First-principles data

r2SCAN meta-GGA gives Sr2LaTaO6 (strontium lanthanum tantalum oxide) (#1) a total magnetic moment of 0.00 μB per formula unit.
r2SCAN+rVV10 predicts that Sb2S3 (#14) has a total magnetic moment of 0.00 μB per formula unit.